Simulation summary

Compound, Space group, Functional, Result
V5Cr2B12, Immm, DFT-r2SCAN, ρ_calc 5.40 g/cc; formation energy ΔEcp relative to the most competing phases 1 meV/atom; cohesive energy of the solid 6.19 eV/atom; DOS at the Fermi level 0.37 per eV per atom
ordered Rh3As1.5P0.5, Fmm2, DFT-r2SCAN, ρ_calc 9.649 g/cc; average nearest-neighbor distance ⟨dNN⟩ 2.362 angstrom; a-axis lattice constant 6.756 angstrom; unit-cell edge length b 6.996 angstrom; c-axis lattice parameter 12.72 angstrom; mean nearest-neighbour (NN) distance of phosphorus for a coordination number of 7 2.405 angstrom